Calculated properties

r2SCAN meta-GGA predicts that Hf4ZnGeC2 [No. 187] has a DOS at the Fermi level of 0.37 per eV per atom. r2SCAN meta-GGA gives W2FeB2 [No. 127] a magnetic moment of 0.0 μB per atom. r2SCAN+U gives TlNpVCl6 [No. 163] a size of the spin moment per neptunium atom with spin-orbit interaction included of 3.57 μ_B and a size of the spin moment per vanadium atom with spin-orbit interaction included of 2.50 μ_B. r2SCAN meta-GGA predicts that Y5Co2 [No. 15] has a ΔE_f of 0.0 eV atom⁻¹. r2SCAN meta-GGA predicts that a Pt dopant on an In site in Ni3Sn-type Ti3In (1 out of 6) has a length of lattice vector a of 5.837 angstrom, a cell parameter along the c axis of 4.795 angstrom, an avg. dopant–NN distance (12 neighbors) of 2.881 angstrom and a volumetric strain based on volume per atom of -1.780 %. DD-r2SCANH predicts that Li4Se3S [P3m1] (+5.4% shear strain between [0001] and [11-20]) has a computed electronic band gap of 1.7 eV. r2SCAN meta-GGA gives Ti6Mn5In [No. 71] a principal component of the electric field gradient at the indium site of 0.84 ×10²¹ V/m², an electric field gradient asymmetry η at the indium nucleus of 0.30, a size of the In NMR quadrupolar coupling C_Q of 15.7 MHz and an In NQR frequency ν_NQR (highest line) of 2.60 MHz. r2SCAN+rVV10 predicts that the (010) Ba2GeSe4 surface [No. 11] (top layer Se, then Ba2GeSe2) has a direction-averaged surface stress (tensile positive) of 0.1 N/m. r2SCAN+rVV10 predicts that V2MoSe6 [No. 12] has a maximum ρλ over the transport axes of 520 ×10⁻¹⁶ Ω m². HSE06+SOC gives holes in LaInTe2 [No. 38] a thermopower S with 1e+18 carriers/cm³ at 900 K of -53 uV/K, a thermopower S with 1e+19 carriers/cm³ at 900 K of 198 uV/K, a thermopower S with 1e+20 carriers/cm³ at 900 K of 189 uV/K and a thermopower S with 1e+21 carriers/cm³ at 900 K of 84 uV/K. r2SCAN+rVV10 gives I41/amd Sn(100) on P63/mcm Zr5Si3(10-10) an ideal work of separation of 2.60 J/m², a shortest interatomic distance across the interface of 2.92 angstrom and a V_CPD of 0.526 eV. r2SCAN meta-GGA predicts that LuY2N3 [No. 44] has a hole effective mass (harmonic mean over directions) of 1.488 m_e. r2SCAN meta-GGA gives Ba2Au7In [P-4m2] a ΔE_f of -0.6 eV atom⁻¹. r2SCAN meta-GGA predicts that MgBe7S8 [No. 5] has an average volume per atom of 15 A^3/atom. r2SCAN meta-GGA predicts that Zn3BeO4 [I-42m] has an electron Fröhlich parameter α_e of 1.03, a binding energy of the electron polaron of 80 meV, a conduction-band polaron mass of 0.35 m_e, a hole polaron coupling constant (Froehlich alpha) of 2.39, an E_b (hole polaron) of 190 meV and a mean longitudinal optical phonon energy of 77 meV. HSE06+SOC predicts that electrons in KSn(SO4)F [No. 2] has a maximum power factor divided by relaxation time at 300 K of 18 ×10¹⁰ W/(m K² s), a maximum power factor divided by relaxation time at 600 K of 34 ×10¹⁰ W/(m K² s) and a maximum power factor divided by relaxation time at 900 K of 44 ×10¹⁰ W/(m K² s). r2SCAN+rVV10 predicts that Y10NiSb5 [Pmc21] has a magnetic moment on the nickel atom of 0.06 μ_B. GFN1-xTB (tight binding) predicts that GaAl5P5As [P3m1] has an average volume per atom of 22 A^3/atom. r2SCAN meta-GGA gives ScHfN2 [No. 129] a ΔE_f of -2.1 eV atom⁻¹. DFT (PBEsol) predicts that PtCu2Al [No. 10] has a near-Fermi-level density of states (DOS, window half-width ≈ 0.2 eV) of 0.334 states/eV per atom, an average v_F of 6.593 10⁵ m/s, a Voigt–Reuss–Hill shear modulus of 65.35 GPa, a VRH-averaged elastic modulus E of 175.1 GPa, a direction-averaged ω_p of 6.170 eV and an orientationally averaged ρλ figure of merit of 10.71 10⁻¹⁶ Ω m². r2SCAN+rVV10 predicts that BiAsS3 [No. 62] has an average atomic basin volume of bismuth from Bader analysis of 22.5 Å^3, an average atomic basin volume of arsenic from Bader analysis of 19.9 Å^3 and an average atomic basin volume of sulfur from Bader analysis of 27.2 Å^3. r2SCAN meta-GGA gives NiRh4In5 [P4/mmm] an interband imaginary permittivity ε″ at 3 eV of 9.9 and an interband imaginary permittivity ε″ at 5 eV of 9.4. rev-vdW-DF2 predicts that TaSnSe2 [No. 187] (uniaxial [1-100] strain of -0.75%) has a lowest zone-center optical phonon frequency (negative if imaginary) of 27.26 cm-1. r2SCAN meta-GGA gives HoPdZn [P-62m] an average volume per atom of 19 A^3/atom.